Calculated properties

According to r2SCAN, DyMoO4Cl (space group C2/m) has a vibrational contribution to the entropy at 50 K of 17.5 J/(mol K), a vibrational contribution to the entropy at 100 K of 55.3 J/(mol K), a vibrational contribution to the entropy at 200 K of 123.9 J/(mol K), a vibrational contribution to the entropy at 298 K of 175.0 J/(mol K), a vibrational contribution to the entropy at 600 K of 280.7 J/(mol K) and a vibrational contribution to the entropy at 1000 K of 365.4 J/(mol K). At the r2SCAN level, LaGaOS$_2$ (space group Pca2$_1$, orthorhombic) shows an isochoric molar heat capacity at 50 K of 27.0 J/(mol K), an isochoric molar heat capacity at 100 K of 61.0 J/(mol K), an isochoric molar heat capacity at 200 K of 96.5 J/(mol K), an isochoric molar heat capacity at 298 K of 110.0 J/(mol K), an isochoric molar heat capacity at 600 K of 120.5 J/(mol K) and an isochoric molar heat capacity at 1000 K of 123.0 J/(mol K). According to PET-OMat, harmonic, on a structure that the potential relaxed and DFT didn't, V$_2$AuGe (space group I4/mmm, tetragonal) has a MLIP ratio of the top to the bottom of the first phonon gap (1 if gapless) of 1.03, a ZPE (MLIP) of 31.1 meV per atom and a S$_{vib}$ (298 K, MLIP) of 134.0 J/(mol K). At the r2SCAN level, Co$_5$NdP$_3$ (space group No. 62) shows an E$_{hull}$ of 0.0 meV per atom, a density of states at the Fermi level of 0.25 per eV per atom, a γ$_{bare}$ of 5.22 mJ/(mol K²), a ρ of 7.87 g/cm^3 and a μ$_{net}$ without 4f moments of 0.00 μB per formula unit. According to r2SCAN, Na$_2$Ge$_3$P$_3$ (space group C2/m, monoclinic) has an isochoric molar heat capacity at 50 K of 52.0 J/(mol K), an isochoric molar heat capacity at 100 K of 110.4 J/(mol K), an isochoric molar heat capacity at 200 K of 163.2 J/(mol K), an isochoric molar heat capacity at 298 K of 181.6 J/(mol K), an isochoric molar heat capacity at 600 K of 194.4 J/(mol K) and an isochoric molar heat capacity at 1000 K of 197.6 J/(mol K). According to r2SCAN+rVV10, amorphous Si59B32Al9 oxynitride with 6% N (remark: a learned potential made the glass) has a phonon entropy at 300 K of 1.65 k_B per atom and a zero-point energy of 111 meV per atom. According to PBEsol+DMFT, the (110) facet of WRhPt (space group I4mm, tetragonal) (d$_{slab}$ = 3.9 Å) has a Sommerfeld coefficient of 5.004 mJ/(mol K²). At the r2SCAN level, SrSnGeO$_5$ (space group C2/c, monoclinic) shows an isochoric molar heat capacity at 50 K of 25.6 J/(mol K), an isochoric molar heat capacity at 100 K of 66.4 J/(mol K), an isochoric molar heat capacity at 200 K of 121.6 J/(mol K), an isochoric molar heat capacity at 298 K of 151.2 J/(mol K), an isochoric molar heat capacity at 600 K of 184.0 J/(mol K) and an isochoric molar heat capacity at 1000 K of 193.6 J/(mol K). At the r2SCAN level, Sc2CoGaSe (space group P4/nmm) shows an E$_{hull}$ of 18 meV per atom, a crystal binding energy relative to isolated atoms of 4.66 eV/atom, a density of states at the Fermi level of 0.45 per eV per atom, a γ$_{bare}$ of 5.25 mJ/(mol K²) and a ρ of 5.47 g/cm^3. At the PET-OMAD-S (machine-learned potential) level, WAlO$_4$ (space group C2/m, monoclinic) shows a lowest q = 0 optical phonon frequency ν$_{opt}$ (minus sign if imaginary) of 163.3 cm-1, a mean linear expansion coefficient α at 300 K of 4.120 10⁻⁶/K, an average Grüneisen parameter at 300 K of 1.042, an isobaric heat capacity at 300 K of 104.76 J/(mol K) and an entropy at 298.15 K of 83.88 J/(mol K). At the r2SCAN level, NbBe$_3$ (space group R$\bar{3}$m, rhombohedral) shows an E$_{hull}$ of 0.0 meV per atom, a crystal binding energy relative to isolated atoms of 4.72 eV/atom, a density of states at the Fermi level of 0.29 per eV per atom, a γ$_{bare}$ of 2.76 mJ/(mol K²) and a ρ of 4.74 g/cm^3. Experimentally, NbBe3 (R-3m) has a density of 4.726 g/cm³ (X-ray density). According to PBEsol+DMFT, ordered Hf$_{0.5}$Zr$_{0.5}$Fe$_2$ (space group P$\bar{3}$m1, trigonal) (cell parameters taken from HfTiFe$_4$) has a Sommerfeld coefficient of 29.151 mJ/(mol K²).